Simulation summary

Br4Cl4TiZr [P-1, #2] (2 + 2 superlattice) was studied in SCAN0, where its calculated band gap equals 4.20 eV.